Computed values

Within r2SCANh, Zn10Si9As12P4Te4 (I-4) is found to have a unit cell volume of 1729 Å³, a number of atoms in the cell of 78 and a volume per atom of 22.17 Å³.
Within r2SCAN+rVV10, Cs2PoBr4Cl2 (I4/mmm) is found to have a cell volume (Z = 2) of 630.2 Å³.
HfPd5 (Cmmm) was studied in rev-vdW-DF2, where its volume of the unit cell equals 188.6 Å³ and its number of formula units Z equals 2.
hexagonal SiGe (P6₃/mmc) was studied in PBEsol, where its unit-cell volume equals 72.73 Å³ and its number of formula units Z equals 2.